| formula | symmetry | theory | mean density of states in a window of roughly ±0.2 eV centred on EF [states/eV per atom] | spin polarisation near the Fermi level [%] | maximum site-projected spin moment [μB] |
|---|---|---|---|---|---|
| FeMnLaSi₂ | I-4m2, tetragonal | HSEsol | 0.341 | -33.25 | 3.927 |